Measured properties

formula & method & Sommerfeld coefficient [×10⁻⁴ k_B/K per atom] \\
\hline
Hf21Nb24Ta22Ti10Zr23 (Im-3m) & experiment & 8.2 \\